- BaBi2ZrO6 (R-3), at 4.5 GPa: GGA-PBEsol lowest optical phonon at the zone centre (negative if imaginary) 48.65 cm⁻¹, mean electronic relative permittivity 5.417, long-wavelength refractive index (mean over directions) 2.327, birefringence (extraordinary less ordinary index) -0.069
- K2ZnGeO4 (I-4): r²SCAN lowest optical phonon at the zone centre (negative if imaginary) 102.8 cm⁻¹, mean electronic relative permittivity 2.948, long-wavelength refractive index (mean over directions) 1.717, birefringence (extraordinary less ordinary index) -0.029
- Pt4AgTiCu4 (Pmmm): PET-OMat-S (machine-learned potential) lowest optical phonon at the zone centre (negative if imaginary) 37.89 cm⁻¹
- CoGe2 (Pnnm), on the lattice of IrGe2: HSE lowest optical phonon at the zone centre (negative if imaginary) 40.36 cm⁻¹
- Ca2RhPt3 (R-3m), +6.75% shear strain between [1-100] and [0001]: HSE lowest optical phonon at the zone centre (negative if imaginary) 71.34 cm⁻¹
- MgSnP2O8 (C2/m), -1% biaxial strain in the (100) plane: r²SCAN lowest optical phonon at the zone centre (negative if imaginary) 160.9 cm⁻¹, mean electronic relative permittivity 2.892, long-wavelength refractive index (mean over directions) 1.701
- Ba2ZrSnN4 (I-4): PET-OMAD-S (machine-learned potential) lowest optical phonon at the zone centre (negative if imaginary) 93.27 cm⁻¹
- Ta8MnMo (P-1), at 10 GPa: r²SCAN lowest optical phonon at the zone centre (negative if imaginary) 115.0 cm⁻¹
- YPd2Cd (P63/mmc), at 9 GPa: HSE lowest optical phonon at the zone centre (negative if imaginary) 58.37 cm⁻¹
- hexagonal diamond Si (P6_3/mmc): PET-MAD-S 1.6 (machine-learned potential) lowest optical phonon at the zone centre (negative if imaginary) 120.3 cm⁻¹
- Ti3Mg2 (R-3m): r²SCAN lowest optical phonon at the zone centre (negative if imaginary) 161.9 cm⁻¹
- CdNbNi2 (P4/mmm): r²SCAN lowest optical phonon at the zone centre (negative if imaginary) 112.5 cm⁻¹
- AuLiIn2O4 (P-6m2), at 4 GPa: HSE lowest optical phonon at the zone centre (negative if imaginary) -138.3 cm⁻¹
- Pt2Mo-type VNi2 (Immm), -0.8% biaxial strain in the (001) plane: MEAM (force field) (remark: doubtful: it relaxed to a cell whose proportions differ from the given one's by over 8%) lowest optical phonon at the zone centre (negative if imaginary) 222.0 cm⁻¹
- alpha-Ga2O3 (R-3c): GGA-PBEsol lowest optical phonon at the zone centre (negative if imaginary) 152.3 cm⁻¹, mean lattice thermal conductivity at 300 K 14.56 W/(m K), lattice thermal conductivity across the c axis at 300 K 13.77 W/(m K), lattice thermal conductivity along the c axis at 300 K 16.15 W/(m K), mean lattice thermal conductivity at 300 K with a single isotope of each element 14.68 W/(m K) [lab value: Ga2O3 (β, C2/m): thermal conductivity = 21 W/(m K)]
- Ba2CdSeO6 (Fm-3m): GGA-PBEsol lowest optical phonon at the zone centre (negative if imaginary) 21.20 cm⁻¹
- TaRh (P4/mmm), on the lattice of VRh: MACE-MPA-0 (machine-learned potential) lowest optical phonon at the zone centre (negative if imaginary) 147.0 cm⁻¹
- TeO2 (Fdd2): r²SCAN (remark: doubtful: it relaxed to a cell whose proportions differ from the given one's by over 8%) lowest optical phonon at the zone centre (negative if imaginary) 143.9 cm⁻¹
- ZnAl2Se4 (I-42m), +1% biaxial strain in the (110) plane: PET-MAD-S 1.6+D3(BJ) (machine-learned potential) lowest optical phonon at the zone centre (negative if imaginary) 91.66 cm⁻¹
- Sc7In (Fm-3m): DFT-LDA lowest optical phonon at the zone centre (negative if imaginary) 83.54 cm⁻¹
- ZrIn2Ga (I4/mmm), at 1.5 GPa: DFT-LDA lowest optical phonon at the zone centre (negative if imaginary) 90.28 cm⁻¹
- EuCuCoP2 (I-4m2): r²SCAN lowest optical phonon at the zone centre (negative if imaginary) 119.7 cm⁻¹
- CdHg2Zn2Se5 (I-4m2): HSE lowest optical phonon at the zone centre (negative if imaginary) 24.71 cm⁻¹
- Pd5Ge (C2/m): GGA-PBEsol lowest optical phonon at the zone centre (negative if imaginary) 82.78 cm⁻¹